Computed values

When the 237Np Mössbauer spectrum of Tl2InNpBr8 [P2/m] is calculated with DFT (r2SCAN), the isomer shift against NpAl2 (Np) is 30 mm/s.